We ran r2SCAN+rVV10 on the trigonal SrZn2Sb2 (10-13) surface (No. 164) and found that its γ_surf is 0.61 J m⁻².
When the rhombohedral Ta3WC3 (11-20) surface (No. 160) (t_film = 7.7 Å) is calculated with HISS (remark: doubtful: it includes the strain energy of another functional's geometry), the γ_surf is 3.67 J m⁻².
When the triclinic Sr16PbBi7PtSc7O48 (110) surface (No. 2) is calculated with DFT (r2SCAN), the γ_surf is 1.17 J m⁻².
We ran hybrid DFT (HSE06) on the tetragonal HfNbIn (110) surface (No. 107) (t_film = 22.6 Å) (remark: doubtful: it includes the strain energy of another functional's geometry) and found that its γ_surf is 1.88 J m⁻².
We ran DFT (r2SCAN) on the tetragonal SrAu3Ga4 (102) surface (No. 123) (top layer Ga, then AuGa) and found that its γ_surf is 0.82 J m⁻².
When the (40-1) surface of Ta2PtS6 (C2/m) (ending in S over S, Ta, S and Pt) is calculated with r2SCAN+rVV10, the γ_surf is 0.35 J m⁻².
When the tetragonal LiRuAl2 (001) surface (No. 123) is calculated with DFT-PBEsol, the γ_surf is 1.02 J m⁻².
We ran DFT (LDA) on the (101) surface of AlSb (P42/mnm) (11.3 Å film) (remark: doubtful: it includes the strain energy of another functional's geometry) and found that its γ_surf is 0.62 J m⁻².